rhombohedral Ba₂LaO₆Sb (#148), K replacing Ba (K_Ba) by r2SCAN with HSE06 band edges -> luminescence band width at 300 K for capture of an electron by the defect with charge 0 0.71 eV
rhombohedral LuTe₂Tl (#166), Te vacancy defect (v_Te) by r2SCAN+rVV10 with HSE06 band edges (remark: further charges may be stable) -> luminescence band width at 300 K for capture of an electron by the defect with charge +1 0.30 eV
21R-CSi, Si interstitial (Siᵢ) by r2SCAN with HSE06 band edges (remark: further charges may be stable) -> full width at half maximum of the emission band at 300 K for hole capture at charge +3 0.32 eV
trigonal N₈O₆P₆Sr₃ (#147), antisite N on the O sublattice (N_O) by r2SCAN with HSE06 band edges -> luminescence band width at 300 K for capture of an electron by the defect with charge 0 0.80 eV
monoclinic Ca₃O₆W (#14), F replacing O (F_O), atomic position 4e: 0.26, 0.73, 0.43 by r2SCAN with HSE06 band edges (remark: further charges may be stable) -> full width at half maximum of the emission band at 300 K for hole capture at charge 0 0.71 eV
hexagonal Li3P (P63/mmc), V on Li's site, site 4f at 1/3 2/3 0.58 by r2SCAN with HSE06 band edges -> luminescence band width at 300 K for capture of an electron by the defect with charge +2 0.37 eV
orthorhombic AgF₅Na₄ (#71), F vacancy defect (v_F), Wyckoff position 4j (0.5, 0, 0.11) by r2SCAN with HSE06 band edges (remark: further charges may be stable) -> full width at half maximum of the emission band at 300 K for hole capture at charge 0 0.67 eV
hexagonal Nb₂O₉Sr₄ (#176), Sr vacancy defect (v_Sr), Wyckoff position 4f (1/3, 2/3, 0.14) by r2SCAN with HSE06 band edges (remark: further charges may be stable) -> luminescence band width at 300 K for capture of an electron by the defect with charge -1 0.72 eV
defect spinel O₈Ti₃Zn₂, interstitial H (Hᵢ) by r2SCAN with HSE06 band edges (remark: further charges may be stable) -> full width at half maximum of the emission band at 300 K for hole capture at charge 0 0.60 eV
trigonal Fr₃LuO₈P₂ (#164), Cl replacing O (Cl_O), Wyckoff position 2d (1/3, 2/3, 0.87) by r2SCAN with HSE06 band edges -> full width at half maximum of the emission band at 300 K for hole capture at charge 0 0.96 eV
tetragonal F₄OW (#79), O vacancy defect (v_O) by r2SCAN+rVV10 with HSE06 band edges (remark: further charges may be stable) -> full width at half maximum of the emission band at 300 K for hole capture at charge +1 0.81 eV
orthorhombic AuKSe (#63), N replacing Se (N_Se) by r2SCAN+rVV10 with HSE06 band edges -> full width at half maximum of the emission band at 300 K for hole capture at charge -1 0.29 eV
monoclinic CFN₂Y (#11), S replacing N (S_N), atomic position 2e: 0.56, 0.25, 0.78 by r2SCAN with HSE06 band edges -> full width at half maximum of the emission band at 300 K for hole capture at charge 0 0.85 eV
monoclinic Nb₂O₆Sr, Ti replacing Nb (Ti_Nb), atomic position 4e: 0.48, 0.03, 0.36 by r2SCAN with HSE06 band edges -> luminescence band width at 300 K for capture of an electron by the defect with charge 0 0.70 eV
orthorhombic O₈RhSr₄Ta (#65), F replacing O (F_O), 4i position, fractional coordinates 0, 0.16, 0 by r2SCAN with HSE06 band edges -> full width at half maximum of the emission band at 300 K for hole capture at charge 0 0.70 eV
cubic AlN (#216), vanadium replacing Al by r2SCAN with HSE06 band edges -> luminescence band width at 300 K for capture of an electron by the defect with charge +2 0.65 eV